Calculated properties

melt-quenched amorphous O$_{66.67}$Sn$_{33.33}$, P atom occupying a Sn site ($\mathrm{P_{Sn}}$); HSE (remark: this method failed its lab check; a learned potential made the glass; only 2 of 6 sites gave a value); CTL standard deviation across sites, (+1/0), relative to E$_{VBM}$: 0.19 eV; CTL standard deviation across sites, (0/-1), relative to E$_{VBM}$: 0.17 eV; CTL standard deviation across sites, (+1/-1), relative to E$_{VBM}$: 0.18 eV
melt-quenched amorphous N$_{0.5714}$Si$_{0.4286}$, S atom occupying a Si site ($\mathrm{S_{Si}}$); HSE (remark: this method failed its lab check in oxides; a learned potential made the glass); CTL standard deviation across sites, (+2/+1), relative to E$_{VBM}$: 0.44 eV; CTL standard deviation across sites, (+1/0), relative to E$_{VBM}$: 0.41 eV; CTL standard deviation across sites, (0/-1), relative to E$_{VBM}$: 0.18 eV; CTL standard deviation across sites, (+2/0), relative to E$_{VBM}$: 0.38 eV
melt-quenched amorphous Al$_{25}$O$_{62.5}$Si$_{12.5}$, native O interstitial ($\mathrm{O_{i}}$); HSE (remark: this method failed its lab check; a learned potential made the glass; HSE06 spreads holes too much in silica); CTL standard deviation across sites, (+1/0), relative to E$_{VBM}$: 0.58 eV; CTL standard deviation across sites, (0/-1), relative to E$_{VBM}$: 0.29 eV; CTL standard deviation across sites, (-1/-2), relative to E$_{VBM}$: 0.51 eV; CTL standard deviation across sites, (0/-2), relative to E$_{VBM}$: 0.27 eV
melt-quenched amorphous Hf$_{16.67}$O$_{66.67}$Si$_{16.67}$, F atom occupying an O site ($\mathrm{F_{O}}$); HSE (remark: this method failed its lab check; a learned potential made the glass); CTL standard deviation across sites, (+1/0), relative to E$_{VBM}$: 0.33 eV; CTL standard deviation across sites, (0/-1), relative to E$_{VBM}$: 0.63 eV; CTL standard deviation across sites, (+1/-1), relative to E$_{VBM}$: 0.33 eV
melt-quenched amorphous O$_{66.67}$Si$_{16.67}$Zr$_{16.67}$, interstitial H atom ($\mathrm{H_{i}}$); HSE (remark: this method failed its lab check; a learned potential made the glass; the carrier often lies away from the defect); CTL standard deviation across sites, (+1/0), relative to E$_{VBM}$: 0.23 eV; CTL standard deviation across sites, (0/-1), relative to E$_{VBM}$: 0.21 eV